Computed values

PET-OMAD-S (machine-learned potential) gives Al₂CuIrRu₂ in F222, No. 22 a shear modulus (Hill average) of 64.81 GPa, a Young's modulus (Hill average) of 176.0 GPa, a Poisson's ratio (Hill average) of 0.358, a longitudinal speed of sound in a polycrystal of 5.392 km/s, a transverse speed of sound in a polycrystal of 2.535 km/s and an elastic Debye temperature of 352.1 K.
DFT-HSE06 predicts that TiAg2Au in I4/mmm (remark: doubtful: it relaxed to a cell whose proportions differ from the given one's by over 8%) has an energy of formation of -0.09 eV/atom.